Simulation summary

## PbSnSeTe (P3m1, no. 156)
LDA results
unit cell volume: 148.2 Å³
number of atoms in the cell: 4

## SrMn₂P₂ (I4/mmm, no. 139)
r2SCANh results
unit cell volume (10 atoms): 204.4 Å³

## TeS₂ (P6₃/mmc, no. 194)
r2SCAN+D3(BJ) results
unit cell volume: 147.2 Å³
number of atoms in the cell: 6

## LaScO₃ (R-3c, no. 167)
r2SCAN+rVV10 results
unit cell volume (hexagonal axes, 30 atoms): 395.1 Å³
volume per atom: 13.17 Å³

## Cs₃BiO₄ (I-42m, no. 121)
r2SCAN+rVV10 results
unit cell volume (16 atoms): 425.0 Å³

## Na₂Be₂AsP (C2/m, no. 12)
HSE06 results
unit cell volume: 429.7 Å³
number of formula units Z: 4

## ordered CdS₀.₅Se₀.₅ (P4/mmm, no. 123)
PBEsol results
unit cell volume: 83.67 Å³
number of atoms in the cell: 4

## La₂Ni₄SiGe₃ (Amm2, no. 38)
PET-OMat-S (machine-learned potential) results
unit cell volume: 344.6 Å³
number of formula units Z: 2
volume per atom: 17.23 Å³